DFT (r2SCAN) run on tetragonal Pt₃IrCa₂Si₄ (space group #115) finished: Ca-3d N(EF) per eV per Ca atom = 0.29, Ir-5d N(EF) per eV per Ir atom = 0.29, Pt-5d N(EF) per eV per Pt atom = 0.16, Si-3p N(EF) per eV per Si atom = 0.29
DFT (r2SCAN) run on K2NiF4-type TiSr₂O₄, strained +1.5% in shear between [110] and [001] finished: E_strained − E_unstrained = 0.700 meV/atom, σ_shear = 1.090 GPa
DFT (r2SCAN) run on 3R-ScCuO₂, Sc 2p core-level photoemission, reference: scandium, in space group 194 finished: EB referred to the valence-band maximum (VBM) = 399.77 eV, ΔBE = 1.47 eV, initial-state term of the binding energy shift ΔEB = -0.71 eV, core-hole screening contribution to the binding energy shift = 2.18 eV
r2SCAN with HSE06 band edges run on BeTe (110) contacted by ZrSi₂ (remark: this method failed a lab check: a barrier's change between two contacts on one III–V crystal; this method failed a lab check: a barrier's change between two nitrides or other such compounds on Si or Ge) finished: n-type SBH = 1.87 eV, p-type SBH = 0.541 eV
DFT (r2SCAN) run on tetragonal Ni₄MgCa₂P₃ (space group #115) finished: ρλ along the worst axis = 15.8 ×10⁻¹⁶ Ω m²
r2SCAN+rVV10 run on tetragonal Bi₂CdU (space group #123) finished: wavelength at the reflectance minimum = 440 nm, reflectivity at the dip wavelength = 49 %
DFT (r2SCAN) run on orthorhombic Al₃Ru₄Mn (space group #47) finished: Mn-3d N(EF) per eV per Mn atom = 0.36, Ru-4d N(EF) per eV per Ru atom = 1.14, Al-3p N(EF) per eV per Al atom = 0.18
r2SCAN+rVV10 run on KPOF5 (space group P-1) finished: theoretical density = 2.92 g/cc, formation energy with respect to competing phases = 106 meV/atom, atomisation energy per atom = 4.18 eV atom⁻¹
DFT (r2SCAN) run on trigonal Nb₃TiTa₂C₆ (space group #156) finished: D(E) averaged from about 0.4 eV below to about 0.4 eV above EF = 0.414 states/eV per atom
r2SCAN+rVV10 run on NaSrPu2Te4 (space group P2/m) finished: net magnetization = 0.47 T, spin polarization P at the Fermi energy = 100 %
DFT (r2SCAN) run on monoclinic IrTa₂Si₂ (space group #12) finished: plasma energy ħω_p = 2.60 eV, Fermi velocity vF (rms) = 3.80 ×10⁵ m/s, product of resistivity and mean free path = 29.6 ×10⁻¹⁶ Ω m², smallest intraband plasma frequency = 2.41 eV, maximum plasma frequency = 2.77 eV, ρ × λ (best axis) = 26.7 ×10⁻¹⁶ Ω m²
r2SCAN + spin-orbit coupling run on orthorhombic PtLa₂O₄ (space group #64), holes (remark: The undoped crystal's own electrons and holes change the coefficient by 10 μV/K or more up to 10¹⁸ per cm³ at 600 K and up to 10²⁰ at 900 K, and the second set's often at heavier doping and lower temperature too. Those values, of which some even have their sign reversed, hang on the gap, and on giving electrons and holes the same relaxation time. r2SCAN usually makes a gap too narrow. HSE06 gives these bands a gap of 1.76 eV) finished: absolute Seebeck coefficient S(T = 600 K) at doping level N = 1e+18 cm⁻³ = 396 uV/K, absolute Seebeck coefficient S(T = 600 K) at doping level N = 1e+19 cm⁻³ = 620 uV/K, absolute Seebeck coefficient S(T = 600 K) at doping level N = 1e+20 cm⁻³ = 430 uV/K, absolute Seebeck coefficient S(T = 600 K) at doping level N = 1e+21 cm⁻³ = 232 uV/K
DFT (r2SCAN) run on cubic RuV₇ (space group #229) finished: interband ε2 at 0.5 eV = 70, interband ε2 at 0.75 eV = 39, interband ε2 at 1 eV = 29, interband ε2 at 1.25 eV = 25, interband ε2 at 1.5 eV = 29, interband ε2 at 2 eV = 30
DFT (r2SCAN) run on La8C8Cl5 (space group P21/c) finished: plasma energy ħω_p = 2.48 eV, Fermi velocity vF (rms) = 4.28 ×10⁵ m/s, product of resistivity and mean free path = 38.4 ×10⁻¹⁶ Ω m², maximum plasma frequency = 3.87 eV, ρ × λ (best axis) = 17.4 ×10⁻¹⁶ Ω m²
DFT (r2SCAN) run on protoenstatite (MgSiO₃), T = 300 K finished: phonon thermal conductivity (κph) = 5.3 W m-1 K-1, κ_lat without phonon-isotope scattering = 5.4 W m-1 K-1, phonon thermal conductivity for a grain size of 100 nm = 4.4 W m-1 K-1, lattice contribution to the thermal diffusivity = 2.1 mm²/s, CV/V = 2.50 MJ/(m³ K), heat-capacity-weighted phonon–phonon linewidth in per cent of frequency = 1.7 [experiment: MgSiO3 (enstatite, Pbca): thermal conductivity = 4.34 W/(m K) (293 K)]
hybrid DFT (HSE06) run on non-crystalline Hf₁₆.₆₇Si₁₆.₆₇O₆₆.₆₇ (at.%), Ruᵢ center, average over sites (remark: this method missed its lab check; a learned potential made the glass) finished: vertical charge transition level above the VBM, charge +1 to 0 = 5.27 eV, vertical trap depth below the conduction band edge for q = +1 → 0 = 0.68 eV, vertical charge transition level above the VBM, charge 0 to +1 = 2.24 eV, vertical trap depth below the conduction band edge for q = 0 → +1 = 3.70 eV
DFT (r2SCAN) run on orthorhombic W₃B (space group #63) finished: cell volume per atom = 13.2 Å3/atom
DFT (r2SCAN) run on tetragonal ScBa₂O₃F (space group #107) (remark: signs depend on the cell's orientation) finished: d33 (SHG) = 1.65 pm/V, d31 (SHG) = 0.76 pm/V
hybrid DFT (HSE06) run on hexagonal NbInS₂ (space group #187) finished: bandgap calculated with spin–orbit coupling (SOC) = 0.00 eV
r2SCAN+rVV10 run on monoclinic C₂H₃ON₅ (space group #11) finished: energy above the ground-state hull = 226 meV/atom, atomisation energy per atom = 4.63 eV atom⁻¹, theoretical density = 1.83 g/cc
r2SCAN+U run on tetragonal WTaMnO₆ (space group #102) finished: energy above the ground-state hull = 28 meV/atom, theoretical density = 8.16 g/cc
r2SCAN+U run on tetragonal FeMnMg₁₄O₁₆ (space group #123) finished: electric field gradient Vzz at Mn = -2.05 ×10²¹ V/m², asymmetry parameter of the electric field gradient at Mn = 0.00, Mn quadrupolar coupling constant CQ (absolute value) = 16.4 MHz, position of the highest-frequency peak in the manganese NQR spectrum = 4.91 MHz, electric field gradient Vzz at Fe = 19.2 ×10²¹ V/m², asymmetry parameter of the electric field gradient at Fe = 0.00
DFT (r2SCAN) run on La2Rh3AgSn4 (space group P-4m2) finished: density of states at the Fermi energy = 0.67 per eV per atom
r2SCAN+rVV10 run on RbTl2UBr8 (space group P2/m) finished: hole effective mass perpendicular to the ab plane = 4.1 mₑ, hole effective mass along b = 5.6 mₑ, hole mass along the a-axis = 8.6 mₑ
DFT (r2SCAN) run on monoclinic Ta₂Si₂O₁₂S (space group #9) finished: energy above the ground-state hull = 0.0 meV/atom, atomisation energy per atom = 6.31 eV atom⁻¹, theoretical density = 4.26 g/cc, ΔEf with SOC = -2.647 eV atom⁻¹
r2SCAN+rVV10 run on Fm-3m YH2(111) on Pm-3m NbIr3(111) finished: separation work = 2.89 J/m^2, shortest nearest-neighbour distance across the interface = 1.71 angstrom, ΔΦ (YH₂ relative to NbIr₃) = -2.35 eV
DFT (r2SCAN) run on rhombohedral Cu₃PtSc₄ (space group #166) finished: plasma energy ħω_p = 4.46 eV, Fermi velocity vF (rms) = 4.68 ×10⁵ m/s, product of resistivity and mean free path = 12.0 ×10⁻¹⁶ Ω m², smallest intraband plasma frequency = 4.40 eV, maximum plasma frequency = 4.50 eV, ρ × λ (best axis) = 11.9 ×10⁻¹⁶ Ω m²
r2SCAN + spin-orbit coupling run on tetragonal BiAg₂LaO₂Se₂ (space group #99), holes (remark: The undoped crystal's own electrons and holes change the coefficient by 10 μV/K or more up to 10¹⁸ per cm³ at 600 K and up to 10²⁰ at 900 K, and the second set's often at heavier doping and lower temperature too. Those values, of which some even have their sign reversed, hang on the gap, and on giving electrons and holes the same relaxation time. r2SCAN usually makes a gap too narrow. HSE06 gives these bands a gap of 0.92 eV) finished: absolute Seebeck coefficient S(T = 900 K) at doping level N = 1e+18 cm⁻³ = -193 uV/K, absolute Seebeck coefficient S(T = 900 K) at doping level N = 1e+19 cm⁻³ = 122 uV/K, absolute Seebeck coefficient S(T = 900 K) at doping level N = 1e+20 cm⁻³ = 370 uV/K, absolute Seebeck coefficient S(T = 900 K) at doping level N = 1e+21 cm⁻³ = 184 uV/K
r2SCAN+rVV10 run on monoclinic TiTl₄S₄ (space group #14) finished: cell volume per atom = 27.8 Å3/atom
DFT (r2SCAN) run on W3Mo5 (space group Im-3m) finished: cell volume per atom = 15.7 Å3/atom
DFT (r2SCAN) run on rhombohedral SnInCo₃S₂ (space group #166) finished: average on-site force constant of Co = 199 N/m, average on-site force constant of In = 96 N/m, average on-site force constant of Sn = 129 N/m, average on-site force constant of S = 209 N/m
DFT (r2SCAN) run on trigonal Ca₂CN₂F₂ (space group #164), T = 600 K finished: median mean free path (MFP) of heat-conducting phonons = 4.6 nm, median group velocity of heat-carrying phonons = 3.4 km/s, median lifetime of heat-carrying phonons = 1.3 ps